First-principles data

1. HfYSbO$_6$ (P312): r2SCAN density 6.77 g/cm³, energy above competing phases 74 meV/atom, cohesive energy 6.29 eV/atom
2. PdTeSe (P$\bar{3}$m1): r2SCAN+rVV10, for the best-conducting or the mean polarisation (remark: above a zero of ε1 at 5.18 eV that is too damped to count) energy of the lowest plasmon for the best-conducting or the mean polarisation 20.22 eV